First-principles data

MACE-MPA-0 (machine-learned potential) predicts that tetragonal Sr2FeMoO6 (I4/mmm) has a conventional cell volume of 259.0 Å³ and a number of atoms in the cell of 20.